| Compound | Space group | Theory | Result |
|---|---|---|---|
| tetragonal Ti2IrPt | P4/mmm | r²SCAN | energy above hull 34 meV/atom; cohesive energy 6.49 eV/atom; states at Fermi level 0.67 per eV per atom; unenhanced Sommerfeld coefficient 6.36 mJ/(mol K²); density 13.27 g/cm³; formation energy with spin-orbit coupling -0.939 eV/atom |
| monoclinic Cr5Se8 | C2/m | r²SCAN | energy above hull 14 meV/atom; cohesive energy 3.68 eV/atom; states at Fermi level 0.20 per eV per atom; unenhanced Sommerfeld coefficient 6.1 mJ/(mol K²); density 4.96 g/cm³ |
| monoclinic Pr8C8Cl5 | P2_1/c | r²SCAN | energy above hull 0.0 meV/atom; states at Fermi level 0.25 per eV per atom; unenhanced Sommerfeld coefficient 12.4 mJ/(mol K²); density 5.34 g/cm³ |
| La2PtAuGe4 | Amm2 | r²SCAN | energy above hull 11 meV/atom; cohesive energy 4.92 eV/atom; states at Fermi level 0.35 per eV per atom; unenhanced Sommerfeld coefficient 6.56 mJ/(mol K²); density 9.18 g/cm³; formation energy with spin-orbit coupling -0.866 eV/atom |
| monoclinic RhIr2Ga8 | C2/m | r²SCAN | energy above hull 113 meV/atom; cohesive energy 4.19 eV/atom; states at Fermi level 0.24 per eV per atom; unenhanced Sommerfeld coefficient 6.1 mJ/(mol K²); density 9.57 g/cm³; formation energy with spin-orbit coupling -0.333 eV/atom |
| monoclinic TiPd2Cu2 | C2/m | r²SCAN | energy above hull 50 meV/atom; cohesive energy 4.51 eV/atom; states at Fermi level 0.50 per eV per atom; unenhanced Sommerfeld coefficient 5.85 mJ/(mol K²); density 9.43 g/cm³ |
| orthorhombic Sr4NiRuO8 | Cmmm | r²SCAN+U | energy above hull 0.0 meV/atom; states at Fermi level 0.08 per eV per atom; unenhanced Sommerfeld coefficient 2.7 mJ/(mol K²); density 5.63 g/cm³ |
| TiTa2W2Mo4 | C2/m | r²SCAN | energy above hull 29 meV/atom; cohesive energy 6.70 eV/atom; states at Fermi level 0.50 per eV per atom; unenhanced Sommerfeld coefficient 10.62 mJ/(mol K²); density 13.26 g/cm³; formation energy with spin-orbit coupling -0.134 eV/atom |
| KCeFeS3 | Cmcm | r²SCAN+rVV10 | energy above hull 50 meV/atom; cohesive energy 4.81 eV/atom; states at Fermi level 0.19 per eV per atom; unenhanced Sommerfeld coefficient 2.70 mJ/(mol K²); density 3.66 g/cm³ |
| monoclinic Y4Ni2InGe4 | C2/m | r²SCAN | energy above hull 0.0 meV/atom; cohesive energy 4.83 eV/atom; states at Fermi level 0.30 per eV per atom; unenhanced Sommerfeld coefficient 7.8 mJ/(mol K²); density 6.69 g/cm³ |
| rhombohedral Ca3LaPt8 | R3m | r²SCAN | energy above hull 3 meV/atom; cohesive energy 5.70 eV/atom; states at Fermi level 0.83 per eV per atom; unenhanced Sommerfeld coefficient 23.5 mJ/(mol K²); density 13.25 g/cm³; formation energy with spin-orbit coupling -1.042 eV/atom |
| orthorhombic MnInTiS3 | Cmcm | r²SCAN | energy above hull 97 meV/atom; cohesive energy 4.28 eV/atom; states at Fermi level 0.34 per eV per atom; unenhanced Sommerfeld coefficient 4.86 mJ/(mol K²); density 4.46 g/cm³ |
| orthorhombic ScPt2Al4 | Pnma | r²SCAN | energy above hull 40 meV/atom; cohesive energy 5.24 eV/atom; states at Fermi level 0.44 per eV per atom; unenhanced Sommerfeld coefficient 7.28 mJ/(mol K²); density 7.74 g/cm³; formation energy with spin-orbit coupling -0.988 eV/atom |
| orthorhombic La2GaGe | Amm2 | r²SCAN | energy above hull 25 meV/atom; cohesive energy 4.51 eV/atom; states at Fermi level 0.46 per eV per atom; unenhanced Sommerfeld coefficient 4.28 mJ/(mol K²); density 6.32 g/cm³ |
| tetragonal Ba2Au4In2Ga | I4/mmm | r²SCAN | energy above hull 122 meV/atom; cohesive energy 3.38 eV/atom; states at Fermi level 0.43 per eV per atom; unenhanced Sommerfeld coefficient 9.18 mJ/(mol K²); density 9.64 g/cm³; formation energy with spin-orbit coupling -0.543 eV/atom |
| monoclinic Ni2Pt6Ge | C2/m | r²SCAN | energy above hull 53 meV/atom; cohesive energy 5.42 eV/atom; states at Fermi level 0.73 per eV per atom; unenhanced Sommerfeld coefficient 15.48 mJ/(mol K²); density 17.49 g/cm³; formation energy with spin-orbit coupling -0.154 eV/atom |
| monoclinic Ba12Pt2Bi5 | C2/m | r²SCAN+rVV10 | energy above hull 100 meV/atom; cohesive energy 3.64 eV/atom; states at Fermi level 0.15 per eV per atom; unenhanced Sommerfeld coefficient 6.8 mJ/(mol K²); density 5.53 g/cm³; formation energy with spin-orbit coupling -0.895 eV/atom |
| Mg2TcGa3 | R-3m | r²SCAN | energy above hull 19 meV/atom; cohesive energy 3.31 eV/atom; states at Fermi level 0.33 per eV per atom; unenhanced Sommerfeld coefficient 4.68 mJ/(mol K²); density 5.88 g/cm³ |
| hexagonal YWGe3 | P6_3/mmc | r²SCAN | energy above hull 181 meV/atom; cohesive energy 4.98 eV/atom; states at Fermi level 0.24 per eV per atom; unenhanced Sommerfeld coefficient 2.75 mJ/(mol K²); density 8.62 g/cm³; formation energy with spin-orbit coupling -0.223 eV/atom |
| rhombohedral Ca4RhO6 | R-3c | r²SCAN | energy above hull 15 meV/atom; cohesive energy 5.41 eV/atom; states at Fermi level 0.11 per eV per atom; unenhanced Sommerfeld coefficient 2.9 mJ/(mol K²); density 4.31 g/cm³ |
| cubic YCu5 | F-43m | r²SCAN | energy above hull 26 meV/atom; cohesive energy 4.10 eV/atom; states at Fermi level 0.57 per eV per atom; unenhanced Sommerfeld coefficient 8.04 mJ/(mol K²); density 7.95 g/cm³ |
| Ni3Ir8 | C2/m | r²SCAN | energy above hull 17 meV/atom; cohesive energy 6.44 eV/atom; states at Fermi level 0.99 per eV per atom; unenhanced Sommerfeld coefficient 25.5 mJ/(mol K²); density 19.42 g/cm³; formation energy with spin-orbit coupling -0.003 eV/atom |
| tetragonal RhPtAl2 | P4/mmm | r²SCAN | energy above hull 72 meV/atom; cohesive energy 5.64 eV/atom; states at Fermi level 0.39 per eV per atom; unenhanced Sommerfeld coefficient 3.68 mJ/(mol K²); density 10.57 g/cm³; formation energy with spin-orbit coupling -1.048 eV/atom |
| tetragonal VNiRhPd | I-4m2 | r²SCAN | energy above hull 95 meV/atom; cohesive energy 4.93 eV/atom; states at Fermi level 1.07 per eV per atom; unenhanced Sommerfeld coefficient 10.12 mJ/(mol K²); density 10.17 g/cm³ |
| monoclinic Th4PSe2S | P2/m | r²SCAN+rVV10 | energy above hull 0.0 meV/atom; cohesive energy 6.54 eV/atom; states at Fermi level 0.57 per eV per atom; unenhanced Sommerfeld coefficient 10.80 mJ/(mol K²); density 9.51 g/cm³; formation energy with spin-orbit coupling -1.847 eV/atom |
| Pd2Cu3Au3 | Immm | r²SCAN | energy above hull 40 meV/atom; cohesive energy 3.86 eV/atom; states at Fermi level 0.39 per eV per atom; unenhanced Sommerfeld coefficient 7.36 mJ/(mol K²); density 14.06 g/cm³; formation energy with spin-orbit coupling -0.098 eV/atom |
| rhombohedral MnFeN2 | R3m | r²SCAN | energy above hull 73 meV/atom; cohesive energy 4.66 eV/atom; states at Fermi level 0.38 per eV per atom; unenhanced Sommerfeld coefficient 3.60 mJ/(mol K²); density 5.33 g/cm³ |
| tetragonal Ca2Pt4AuSi3 | P-4m2 | r²SCAN | energy above hull 88 meV/atom; cohesive energy 5.30 eV/atom; states at Fermi level 0.49 per eV per atom; unenhanced Sommerfeld coefficient 11.6 mJ/(mol K²); density 10.44 g/cm³; formation energy with spin-orbit coupling -0.853 eV/atom |
| hexagonal BaAu2Ga3 | P6/mmm | r²SCAN | energy above hull 100 meV/atom; cohesive energy 3.36 eV/atom; states at Fermi level 0.37 per eV per atom; unenhanced Sommerfeld coefficient 5.22 mJ/(mol K²); density 9.57 g/cm³; formation energy with spin-orbit coupling -0.459 eV/atom |
| Y5RhAg4 | P4/mmm | r²SCAN | energy above hull 8 meV/atom; cohesive energy 4.18 eV/atom; states at Fermi level 0.63 per eV per atom; unenhanced Sommerfeld coefficient 14.7 mJ/(mol K²); density 7.07 g/cm³ |
| LaYCo2Si4 | Amm2 | r²SCAN | energy above hull 32 meV/atom; cohesive energy 5.23 eV/atom; states at Fermi level 0.45 per eV per atom; unenhanced Sommerfeld coefficient 8.56 mJ/(mol K²); density 5.59 g/cm³ |
| Ni3Pt2Ga8 | Cmmm | r²SCAN | energy above hull 63 meV/atom; cohesive energy 4.15 eV/atom; states at Fermi level 0.37 per eV per atom; unenhanced Sommerfeld coefficient 11.2 mJ/(mol K²); density 9.51 g/cm³; formation energy with spin-orbit coupling -0.448 eV/atom |